DFT results

| formula | symmetry | case | method | remark | result | observed |
|---|---|---|---|---|---|---|
| Cs5PtBi2 | R-3m | - | r2SCAN+rVV10 | - | magnetic moment 0.0 μB per atom | - |
| samarium orthoantimonate (SmSbO4) | P21/c | - | DFT-r2SCAN | - | electron effective mass 0.55 m_0 | - |
| MgHfCo2 | P4/mmm | - | DFT-r2SCAN | - | magnitude of C_Q(Hf) 759 MHz; highest pure quadrupole resonance frequency of hafnium 152 MHz; principal EFG component V_zz at the Co site -2.13 ×10²¹ V/m²; asymmetry parameter η of the Co EFG tensor 0.04; magnitude of C_Q(Co) 21.6 MHz; highest pure quadrupole resonance frequency of cobalt 4.64 MHz | - |
| LiSrP | P-6m2 | -1.2% biaxial strain in the (11-20) plane | DFT-PBEsol | without LO-TO splitting | ω_max(Γ) 448 cm-1 | - |
| Ag2MnSiSe4 | Pmn21 | - | r2SCAN+rVV10 | - | V/N 24 Å^3/atom | - |
| ZrMo2Al4 | I4/mmm | - | DFT-r2SCAN | - | number of 4d electrons per zirconium atom in filled states 3.1; occupied Zr 4d band centre relative to E_F -2.02 eV; number of 4d electrons per molybdenum atom in filled states 5.5; occupied Mo 4d band centre relative to E_F -2.45 eV; number of 3p electrons per aluminum atom in filled states 2.2; occupied Al 3p band centre relative to E_F -3.39 eV | - |
| HgZn4SSe4 | I-4m2 | - | DFT-PBEsol | - | Debye temperature from elastic constants 245.3 K | - |
| Ti4NbGa3 (1 0 1) | I4/mcm | 6.7 Å film | DFT-PBEsol | - | surface formation energy 2.1 J m-2 | - |
| Gd2OS2 | P21/c | - | DFT-r2SCAN | - | stiffness matrix element C46 -1.3 GPa | - |
| PbSe | P63/mmc | - | r2SCAN+rVV10 | - | ΔE_hull 96 meV per atom; cohesive energy of the solid 3.48 eV/atom; crystallographic density D_x 8.20 g/cm^3; E_form (SOC) -0.473 eV/atom | PbSe (Fm-3m): cohesive energy 523 kJ/mol, or 2.71 eV per atom (heats of formation), formation enthalpy -100.3 kJ/mol (single crystal, from cell data at 490-600 K, recalculated to 298.15 K, electrochemical cell); PbSe (clausthalite, Fm-3m): density 8.1 g/cm³ (288 K) |
| Bi10O12(SeO4)3 | C2 | - | DFT-r2SCAN | - | conduction-band Fröhlich electron–phonon coupling constant 3.26; electron polaron stabilization energy 144 meV; polaron-renormalized electron effective mass 2.0 m_0; effective longitudinal optical phonon frequency 42 meV | - |
| HfMnFeAl | F-43m | - | DFT-r2SCAN | - | μ_Hf -0.32 Bohr magnetons; μ_Al -0.07 Bohr magnetons | - |
| Sc2FeAl4Ga2 | I4/mmm | - | vdW-DF-cx | - | DOS within ~0.2 eV of E_F 0.514 states/eV per atom | - |
| quadruple perovskite SrCu3Fe4O12 | Im-3 | - | r2SCAN+U | - | magnitude of C_Q(Cu) 74.3 MHz; highest pure quadrupole resonance frequency of copper 37.3 MHz; principal EFG component V_zz at the Fe site -1.91 ×10²¹ V/m²; asymmetry parameter η of the Fe EFG tensor 0.41; principal EFG component V_zz at the O site -10.8 ×10²¹ V/m²; asymmetry parameter η of the O EFG tensor 0.40 | - |
| BaSrCaAg | P4mm | - | DFT-r2SCAN | - | asymmetry parameter η of the Ag EFG tensor 0.00 | - |
| Ge2Sb2Te5(0001) covered by TiC(100) | - | - | r2SCAN+rVV10 | - | minimum distance across the interface d_min 3.01 Å; dipole-induced potential shift at the interface 0.13 eV | - |